Calculated properties

## MnIn₆Bi₂ (Amm2, no. 38)
r2SCAN+rVV10 results
conventional cell volume (Z = 2): 473.4 Å³

## SrRh (P6₃/mmc, no. 194)
r2SCAN results
volume of the conventional unit cell: 109.3 Å³
number of formula units Z: 2

## Ba₇SiO₄(BO₃)₃Br (P6₃mc, no. 186)
r2SCAN+rVV10 results
unit cell volume (50 atoms): 807.0 Å³

## 1T-SnSe₂
LDA results
unit cell volume (Z = 1): 73.39 Å³

## Sn₄TeSe₃ (Pm, no. 6)
r2SCAN+rVV10 results
conventional cell volume: 228.4 Å³
number of formula units Z: 1

## Cu₂ClBr (Pmc2₁, no. 26)
SevenNet-0 (machine-learned potential) results
unit cell volume: 171.1 Å³
number of formula units Z: 2

## Cs₃LaF₆ (P2₁/c, no. 14)
PBE results
unit cell volume (Z = 2): 531.4 Å³

## LiAgCrF₆ (C2, no. 5)
r2SCAN+U results
cell volume V (Z = 2): 213.7 Å³